Ti$_{5}$MoAu$_{2}$ (space group P$\bar{4}$m2) by r²SCAN+rVV10, for the best-conducting or the mean polarisation => E$_{pl}$ of the lowest plasmon mode (best-conducting or average polarization) 13.87 eV